Calculated properties

[r2SCAN meta-GGA] Hf3Fe2Rh (P4/mmm): elastic constant (C11) = 280 GPa, elastic constant (C12) = 113 GPa, elastic constant (C13) = 111 GPa, elastic constant (C33) = 273 GPa, elastic constant (C44) = 64.1 GPa, elastic constant (C66) = 70.7 GPa
[r2SCAN meta-GGA] NpB2 (#191): colour CIELAB (L*) = 80, colour CIELAB (a*) = 1, colour CIELAB (b*) = 1, colour CIELAB (C*) = 2
[r2SCAN+rVV10] Sr3Pd2Sb4 (C2/m), (100) surface, ending in Sb over Sb and, on the other side, ending in Sr over Pd: mean surface energy = 0.87 J/m², mean tensile surface stress averaged over directions = 0.4 N/m
[r2SCAN meta-GGA] Ta4W3 (#139): permittivity at 633 nm (ε2) = 21